With r2SCAN+D3(BJ), we obtain for anorpiment (As2S3) a maximum first-shell As–neighbour separation r_max of 2.280 angstrom. With DFT (r2SCAN), we obtain for In3PAsSb [Pm] (-2% biaxial strain parallel to (001)) a maximum first-shell As–neighbour separation r_max of 2.660 angstrom and a strain perpendicular to the (001) plane of 1.196 %.